First-principles data

| Formula | Symmetry | Functional | EFG tensor eigenvalue V_zz for Se [×10²¹ V/m²] | (V_xx − V_yy)/V_zz at the Se site |
|---|---|---|---|---|
| Fr5AgO2Se | P4/mmm | r2SCAN+rVV10 | -0.79 | 0.00 |